When Na3Fe2Co10As36 (P-3) is calculated with r²SCAN, the E_f is -0.29 eV/atom.